First-principles data

We ran r2SCAN meta-GGA on Hf3(BO3)4 (I-43d) and found that its hole self-trapping energy is 0.89 eV and its self-trapped hole (STH) level above E_v is 2.44 eV.
We ran r2SCAN meta-GGA on magnesium hexafluorozirconate (R-3) and found that its hole self-trapping energy is 1.92 eV and its self-trapped hole (STH) level above E_v is 4.65 eV.
When LuRbSe3Zn (Cmcm) is calculated with r2SCAN meta-GGA (remark: no self-trapped carrier was found), the hole self-trapping energy is 0.00 eV.
We ran r2SCAN meta-GGA on GaO4ScZn (P21/m) and found that its hole self-trapping energy is 0.387 eV and its self-trapped hole (STH) level above E_v is 1.11 eV.
When Al3Be2Li3S10Zn2 (P1) is calculated with r2SCAN meta-GGA, the hole self-trapping energy is 0.15 eV and the self-trapped hole (STH) level above E_v is 1.03 eV.